Formula  Symmetry  Case  Theory  Remark  Result
CdS (cadmium sulfide)  #160  electron transport  r2SCAN + SOC  -  S at carrier concentration 1e+18 cm⁻³ and T = 300 K -262 uV/K; S at carrier concentration 1e+19 cm⁻³ and T = 300 K -99 uV/K; S at carrier concentration 1e+20 cm⁻³ and T = 300 K -26 uV/K
Ti-Ni-Al compound Ti<sub>5</sub>Ni<sub>6</sub>Al  #71  (001)-oriented surface, 6.0 Å film  DFT-r2SCAN  -  nearest-neighbor distance averaged over all atoms 2.481 Å; slab thickness d between the centres of the outermost atoms 4.386 Å; separation of the closest pair of atoms 2.393 Å
a-Co<sub>0.55</sub>P<sub>0.18</sub>Ga<sub>0.17</sub>B<sub>0.1</sub>  -  -  DFT-r2SCAN  a learned potential made the glass  mass density (ρ) 7.578 g/cc; average coordination number 11.145; average bond length 2.461 Å; E<sub>form</sub> -0.146 eV per atom
ordered IrRhZnAl<sub>0.25</sub>In<sub>0.75</sub>  #215  -  r2SCAN+SOC  -  calculated E<sub>g</sub> 0.00 eV